First-principles data

Crystal	Space group	Method	Result
FeGeP6	C2/m	DFT-r2SCAN	electrons per atom (filled shells, P 3p) 3.4; band centre from the Fermi level (filled shells, P 3p) -4.95 eV
FeP₄Ru	P2/m	DFT-r2SCAN	electron effective mass 1.20 electron masses